DFT results

PBE run on tetragonal Pb2NbTiO6 (P4/mmm, No. 123) finished: unit cell volume = 130.9 Å³, number of atoms in the cell = 10
r2SCAN+rVV10 run on NaCu2Ga3 (P4/nmm) finished: unit cell volume = 221.5 Å³, number of formula units Z = 2, volume per atom = 18.46 Å³
PBEsol run on Sc5GaN6 (C2/m) finished: cell volume V (24 atoms) = 261.4 Å³, volume per atom = 10.89 Å³
PBE run on trigonal TiSnTe (P3m1, No. 156) finished: unit cell volume (Z = 1) = 75.20 Å³
PBE run on delafossite LaCuO2 (R-3m, No. 166) finished: cell volume (hexagonal axes) = 221.8 Å³, number of atoms in the cell = 12
r2SCAN+rVV10 run on Ga2GeTe4 (P21) finished: cell volume V (42 atoms) = 1273 Å³
r²SCAN run on orthorhombic Fe11Si (Cmmm, No. 65) finished: unit cell volume = 277.9 Å³, number of atoms in the cell = 24
LDA run on monoclinic ordered Sn0.375Ge0.625Se0.875Te0.125 (Pm, No. 6) finished: conventional cell volume = 382.1 Å³, number of atoms in the cell = 16
PET-OMat-S (machine-learned potential) run on tetragonal Y3ZnAl2 (P4/mmm, No. 123) finished: volume of the unit cell = 139.4 Å³, number of atoms in the cell = 6
MACE-MPA-0 (machine-learned potential) run on rhombohedral NaBiTe2 (R-3m, No. 166) finished: volume of the conventional unit cell (hexagonal axes, 12 atoms) = 403.0 Å³
r²SCAN run on monoclinic HgPb2ZnTe4 (C2/m, No. 12) finished: volume of the conventional unit cell = 485.7 Å³, number of formula units Z = 2
PBEsol run on tetragonal Ca2Ag (I4/mmm, No. 139) finished: unit cell volume (6 atoms) = 176.4 Å³, volume per atom = 29.40 Å³
MACE-MPA-0 (machine-learned potential) run on tetragonal Sc4CoCu3 (P4/mmm, No. 123) finished: volume of the unit cell (Z = 1) = 134.2 Å³
r²SCAN run on monoclinic FeNi6Pd2 (C2/m, No. 12) finished: unit cell volume = 211.7 Å³, number of atoms in the cell = 18
PBE run on trigonal CaIr2P2 (P3221, No. 154) finished: cell volume V (15 atoms) = 272.4 Å³, volume per atom = 18.16 Å³
r²SCAN run on monoclinic ScHf2TiFe4Sn4 (Pm, No. 6) finished: volume of the conventional unit cell (Z = 1) = 218.0 Å³